Computed values

FeGe<sub>2</sub>C<sub>6</sub>P<sub>6</sub> (space group P-31m, no. 162) was studied in r2SCAN+rVV10, where its cell volume V (15 atoms) equals 285.1 Å³.

Zr<sub>2</sub>CP (space group R-3m, no. 166) was studied in r²SCAN, where its cell volume V (hexagonal axes) equals 188.4 Å³ and its number of formula units Z equals 3.

K<sub>3</sub>La<sub>2</sub>Ir<sub>2</sub>O<sub>12</sub> (space group P-4, no. 81) was studied in r²SCAN, where its cell volume V equals 305.1 Å³ and its number of atoms in the cell equals 19.

NaSi6 (space group Cmcm) was studied in HSE03, where its cell volume V equals 531.6 Å³ and its number of atoms in the cell equals 28.

Within PET-MAD-S 1.6 (machine-learned potential), Fr2WBr6 (francium tungsten bromide) (space group Fm-3m) is found to have a cell volume V of 1255 Å³ and a number of formula units Z of 4.

Ca<sub>2</sub>TeSe (space group R-3m, no. 166) was studied in r²SCAN, where its cell volume V (hexagonal axes) equals 350.3 Å³ and its number of atoms in the cell equals 12.

Within optB88-vdW, Pb<sub>2</sub>AgCuS<sub>2</sub>F<sub>2</sub> (space group P-4m2, no. 115) is found to have a cell volume V (8 atoms) of 146.7 Å³.

Mg2SnSe4 (space group Cmc21) was studied in r²SCAN, where its cell volume V equals 666.9 Å³ and its number of formula units Z equals 4.

Within r2SCAN+D3(BJ), La<sub>2</sub>GeBr<sub>2</sub> (space group R-3m, no. 166) is found to have a cell volume V (hexagonal axes) of 501.8 Å³ and a number of formula units Z of 3.

Ti<sub>6</sub>InGaSe (space group F-43m, no. 216) was studied in TM, where its cell volume V (Z = 4) equals 651.2 Å³.

Within GGA-PBEsol, Li<sub>2</sub>GaVO<sub>4</sub> (space group I-4, no. 82) is found to have a cell volume V of 176.1 Å³ and a number of formula units Z of 2.

Within GFN1-xTB (tight binding), Al<sub>2</sub>PAs (space group P-4m2, no. 115) is found to have a cell volume V (4 atoms) of 85.79 Å³ and a volume per atom of 21.45 Å³.

Hg<sub>4</sub>Sn<sub>3</sub> (space group R-3m, no. 166) was studied in r²SCAN, where its cell volume V (hexagonal axes, Z = 3) equals 550.4 Å³ and its volume per atom equals 26.21 Å³.

C49-titanium disilicide was studied in OFR2, where its cell volume V equals 169.2 Å³ and its number of formula units Z equals 4.

rock-salt hafnium nitride (space group Fm-3m, no. 225) was studied in r2SCANh, where its cell volume V equals 92.32 Å³, its number of atoms in the cell equals 8 and its volume per atom equals 11.54 Å³.

gallium vanadate (space group P2/c, no. 13) was studied in r²SCAN, where its cell volume V equals 532.8 Å³ and its number of atoms in the cell equals 36.

Within r²SCAN, Ti<sub>4</sub>SnC<sub>3</sub> (space group P6<sub>3</sub>/mmc, no. 194) is found to have a cell volume V (Z = 2) of 199.7 Å³ and a volume per atom of 12.48 Å³.

Within r²SCAN, NbBeZnB<sub>2</sub> (space group I-4m2, no. 119) is found to have a cell volume V of 98.10 Å³ and a number of formula units Z of 2.

Within GGA-PBEsol, RbFeSe<sub>2</sub> (space group I-4m2, no. 119) (remark: not the ground state) is found to have a cell volume V (8 atoms) of 197.2 Å³.

Within LDA, Cd<sub>5</sub>S<sub>3</sub>Se<sub>2</sub> (space group I-4m2, no. 119) is found to have a cell volume V of 497.9 Å³, a number of formula units Z of 2 and a volume per atom of 24.90 Å³.

Ca2YAgAsBr5 (space group R-3m) was studied in r2SCAN+rVV10, where its cell volume V (hexagonal axes, Z = 6) equals 1769 Å³.

Within PET-OMAD-S (machine-learned potential), half-Heusler LuPtSb (space group F-43m, no. 216) is found to have a cell volume V of 269.6 Å³, a number of atoms in the cell of 12 and a volume per atom of 22.46 Å³.

Sc<sub>2</sub>CuAgSn<sub>2</sub>S<sub>6</sub> (space group Cm, no. 8) was studied in LC-ωPBE, where its cell volume V equals 515.7 Å³ and its number of atoms in the cell equals 24.

Within GFN1-xTB (tight binding), In<sub>3</sub>Al<sub>3</sub>P<sub>5</sub>Sb (space group P3m1, no. 156) is found to have a cell volume V (12 atoms) of 290.9 Å³.

Within r2SCAN+rVV10, Sc<sub>4</sub>Ni<sub>2</sub>Rh<sub>2</sub>SnTe<sub>3</sub> (space group Cmm2, no. 35) is found to have a cell volume V (24 atoms) of 470.6 Å³.

HfRuIrSi<sub>2</sub> (space group I-4m2, no. 119) was studied in MACE-MPA-0 (machine-learned potential), where its cell volume V equals 156.0 Å³ and its number of formula units Z equals 2.

HfAuGa (space group P-6m2, no. 187) was studied in r²SCAN, where its cell volume V (6 atoms) equals 108.7 Å³.

Mn<sub>3</sub>SeO<sub>8</sub> (space group P2, no. 3) was studied in r²SCAN (remark: not the ground state), where its cell volume V (12 atoms) equals 116.6 Å³.

AgIn<sub>3</sub>O<sub>2</sub> (space group R-3m, no. 166) was studied in LDA, where its cell volume V (hexagonal axes) equals 359.8 Å³ and its number of atoms in the cell equals 18.

fluorite-type titanium hydride was studied in GGA-PBE, where its cell volume V equals 86.34 Å³, its number of formula units Z equals 4 and its volume per atom equals 7.195 Å³.

cobalt(III) oxide (space group R-3c, no. 167) was studied in r2SCAN+U+rVV10, where its cell volume V (hexagonal axes) equals 252.6 Å³, its number of formula units Z equals 6 and its volume per atom equals 8.420 Å³.

LiScRuTe (space group F-43m, no. 216) was studied in r²SCAN, where its cell volume V equals 260.5 Å³, its number of atoms in the cell equals 16 and its volume per atom equals 16.28 Å³.